Simulation summary

formula, symmetry, system, method, result
Ir1 Ni2 Sn4, R-3m, -, r²SCAN, C_abs/V of a small sphere in water (400–700 nm) 13 μm²/μm³; C_abs/V of a small sphere in water (700–1350 nm) 6.5 μm²/μm³
Ca1 Hg1 O2, R-3m, -, HSE06, computed minimum direct band gap 4.25 eV; computed band-gap energy (incl. SOC) 3.74 eV
Na2 Pt1 S2, Cmc21, -, r²SCAN, shear modulus G 18.8 GPa; E-modulus 49.7 GPa; Poisson's ratio 0.32; D_calc 5.06 g cm⁻³; incompressibility K 42.1 GPa; universal anisotropy 2.0
Co3 Cr2 Cu1, P4/mmm, -, LDA, net magnetization 0.00 μB/atom
Ga6 Ru5 Sc1, Immm, -, r²SCAN, ⟨q_Bader⟩(Sc) 1.48 e; ⟨q_Bader⟩(Ru) -0.72 e; ⟨q_Bader⟩(Ga) 0.35 e
AgCu2TaSe4, P-42m, "(100) surface, ending in half a plane of Cu over 2 Se, from the bulk band edges", r²SCAN+rVV10, surface electron affinity χ 3.04 eV
Ga6 In1 Y12, Im-3, -, r²SCAN, C_abs/V of a small sphere in water (400–700 nm) 20 μm²/μm³; C_abs/V of a small sphere in water (700–1350 nm) 4.8 μm²/μm³
As1 N3 Nb2 Ta2, Pmm2, +1.6% biaxial strain parallel to (001), r²SCAN, distance from N to its farthest first-shell neighbor 2.317 Å; strain perpendicular to the (001) plane -1.006 %